Q: What does AM05 give for B2NbV (space group Amm2, orthorhombic)?
A: The electronic DOS in a window of about ±0.4 eV centered on the Fermi energy is 0.302 states/eV per atom.

Q: What does r2SCAN+SOC give for ordered Cd0.75Zn0.25O (space group P-43m, cubic) (remark: The undoped crystal's own electrons and holes change the coefficient by 10 μV/K or more up to 10¹⁹ per cm³ at 300 K, up to 10²⁰ at 600 K and up to 10²⁰ at 900 K, and the second set's often at heavier doping and lower temperature too. Those values, of which some even have their sign reversed, hang on the gap, and on giving electrons and holes the same relaxation time. r2SCAN usually makes a gap too narrow. HSE06 gives these bands a gap of 1.21 eV)?
A: The ratio of electrical conductivity to relaxation time at room temperature without doping is 0.078 ×10¹⁸ per Ω m s, the ratio of electrical conductivity to relaxation time at 600 K without doping is 0.89 ×10¹⁸ per Ω m s and the ratio of electrical conductivity to relaxation time at 900 K without doping is 2.4 ×10¹⁸ per Ω m s.

Task: estimate the r2SCAN+rVV10 result for the C2/c LiTa3O8(110)/Fm-3m KI(100) interface.
Answer: ideal work of separation (W_sep) 0.362 J m⁻², d_min (film–substrate) 2.59 Å and dipole-induced potential shift at the interface 0.122 eV

Q: What does r2SCAN+rVV10 with HSE06 band edges give for Rh(111) in contact with Hf-ended SrHfO3(101) (orthorhombic perovskite type)?
A: The E_c − E_F at the interface is 3.03 eV.

Task: estimate the DFT (r2SCAN) result for CuPdSr2 (space group P21/m, monoclinic).
Answer: bulk modulus 35 GPa

Q: What does DFT (r2SCAN) give for Sr2YAg5S6 (space group C2/m)?
A: The m_h* along b is 0.79 mₑ, the hole eff. mass (11° from [10−1]) is 1.0 mₑ and the [101] hole mass is 2.7 mₑ.

Q: What does r2SCAN+rVV10 give for the Im-3m Ta(110)/Pnma Ir2Si(001) interface?
A: The ideal work of separation (W_sep) is 5.41 J m⁻², the d_min (film–substrate) is 2.51 Å and the work function difference (Ta minus Ir2Si) is -0.192 eV.

Task: estimate the r2SCAN+rVV10 result for the (1 1 2) surface of BF4Li (space group Cmcm, orthorhombic).
Answer: surface energy per unit area 0.31 J m⁻²

Q: What does hybrid DFT (HSE06) give for FMn4O7 (space group P1, triclinic)?
A: The highest Mn on-site moment magnitude within atom-centered spheres is 3.26 Bohr magnetons.

Q: What does hybrid DFT (HSE06) give for an aluminum vacancy in rhombohedral AlLaO3?
A: The (+3/+1) transition level above the valence band is 0.61 eV, the (+3/+1) transition level below the conduction band is 4.82 eV, the (+1/-3) transition level above the valence band is 1.14 eV and the (+1/-3) transition level below the conduction band is 4.30 eV.

Task: estimate the DFT (r2SCAN) result for Al3PdSi2Y3 (space group P-62m, hexagonal).
Answer: maximum phonon energy 40 meV

Task: estimate the DFT-PBEsol result for Sc2TiInO (space group P4/mmm).
Answer: bulk modulus 119 GPa

Task: estimate the DFT (r2SCAN) result for NbRh5 (space group Cmmm, orthorhombic) ((001)-plane biaxial strain: +1.2%).
Answer: theoretical energy band gap 0.00 eV

Q: What does DFT (r2SCAN) give for ZnZr2 (space group I4/mmm, tetragonal)?
A: The V_zz at the Zr nucleus is -0.64 ×10²¹ V/m², the Zr-site field-gradient asymmetry parameter is 0.00, the absolute value of eQV_zz/h at the zirconium nucleus is 2.73 MHz, the highest ν_NQR(Zr) is 0.820 MHz, the V_zz at the Zn nucleus is -1.15 ×10²¹ V/m² and the Zn-site field-gradient asymmetry parameter is 0.00.

Task: estimate the rev-vdW-DF2 result for the (110) surface of Y2HfP3 (space group I4/mmm) (13.6 Å film).
Answer: E_vac − E_F 3.69 eV

Task: estimate the HSE12s result for Sr2Ag2Al (space group Immm).
Answer: lowest zone-center optical phonon frequency (negative if imaginary) 74.74 1/cm

Q: What does DFT (r2SCAN) give for Cu3F3MoO3 (space group R3, rhombohedral)?
A: The ⟨q_Bader⟩(Cu) is 0.91 e, the ⟨q_Bader⟩(Mo) is 2.69 e, the ⟨q_Bader⟩(O) is -1.06 e and the ⟨q_Bader⟩(F) is -0.74 e.

Task: estimate the BLYP result for NbAu2 (space group I4/mmm) (remark: without LO-TO splitting).
Answer: top zone-centre optical mode 155 1/cm

Task: estimate the r2SCAN+U result for Co3O14P4Pb (space group P21/c, monoclinic).
Answer: cell volume per atom 11.7 A^3/atom

Task: estimate the DFT (r2SCAN) result for Ce3ON2 (space group Immm).
Answer: V_zz at the O nucleus -0.14 ×10²¹ V/m², O-site field-gradient asymmetry parameter 0.94, absolute value of eQV_zz/h at the oxygen nucleus 0.087 MHz, highest ν_NQR(O) 0.023 MHz, V_zz at the N nucleus -0.11 ×10²¹ V/m² and N-site field-gradient asymmetry parameter 0.71

Task: estimate the DFT (r2SCAN) result for a neutral germanium vacancy in ordered CdSn0.5Ge0.5P2 (space group I-4, tetragonal) (in the germanium-rich limit) (remark: ends as P on Ge's site beside a vacancy of P).
Answer: formation enthalpy 1.63 eV

Q: What does r2SCAN+rVV10 give for GdSb (space group Fm-3m, cubic)?
A: The shear modulus of elasticity is 39.4 GPa, the Young's modulus E is 98.0 GPa, the Poisson's ratio is 0.24, the mass density is 7.64 g/cm³, the B is 63.3 GPa and the elastic anisotropy index Aᵁ is 1.4.

Task: estimate the DFT (r2SCAN) result for CaRu5Zr4 (space group P4/mmm, tetragonal).
Answer: absorption cross section per unit volume of a small sphere in water from 400 to 700 nm 11 μm²/μm³ and absorption cross section per unit volume of a small sphere in water from 700 to 1350 nm 5.3 μm²/μm³

Q: What does DFT (r2SCAN) give for the interface between Hf2Ga3 and ZnO(10-10)?
A: The interfacial energy σ is -1.22 J m⁻².

Q: What does r2SCAN+SOC give for GaRh (space group Pm-3m, cubic) (in the CoGa lattice)?
A: The electronic DOS in a window of about ±0.2 eV centered on the Fermi energy is 0.275 states/eV per atom.

Task: estimate the DFT (r2SCAN) result for the interface between Ti2Ga3 and SiGe(100).
Answer: interfacial energy σ 0.81 J m⁻²

Task: estimate the DFT (r2SCAN) result for C2InSTa4 (space group P-6m2, hexagonal).
Answer: cell volume per atom 14.6 A^3/atom

Q: What does DFT (r2SCAN) give for LuO6ScY2 (space group P-6m2, hexagonal)?
A: The harmonic mean of the directional hole effective masses is 1.141 mₑ.

Q: What does DFT (r2SCAN) give for Ba8IrPt2In (space group P2/m)?
A: The partial DOS of Ba 5d states at E_F per eV and Ba atom is 0.49, the partial DOS of Ir 5d states at E_F per eV and Ir atom is 0.091, the partial DOS of Pt 5d states at E_F per eV and Pt atom is 0.044, the partial DOS of In 5s states at E_F per eV and In atom is 0.030 and the partial DOS of In 5p states at E_F per eV and In atom is 0.99.

Task: estimate the DFT (r2SCAN) result for GaO (space group P41212, tetragonal).
Answer: electron Fröhlich parameter α_e 1.64, conduction-band polaron binding energy 111 meV, electron effective mass including polaronic renormalisation 1.2 mₑ, hole Fröhlich coupling constant 5.63 and ⟨ħω_LO⟩ 66 meV

Task: estimate the r2SCAN+rVV10 result for BiHSr2 (space group P4/nmm, tetragonal).
Answer: V_zz at the Bi nucleus -0.158 ×10²¹ V/m², Bi-site field-gradient asymmetry parameter 0.00, absolute value of eQV_zz/h at the bismuth nucleus 1.61 MHz, highest ν_NQR(Bi) 0.269 MHz, V_zz at the H nucleus -0.039 ×10²¹ V/m² and H-site field-gradient asymmetry parameter 0.00

Task: estimate the DFT-PBEsol result for Cr2NbO8V (space group Pmmm, orthorhombic).
Answer: mass density 5.147 g/cm³, average nearest-neighbor distance 1.932 Å, cell parameter a 2.946 Å, unit-cell parameter b 6.377 Å, c 6.454 Å and mean Cr-site bond distance (CN = 6) 1.933 Å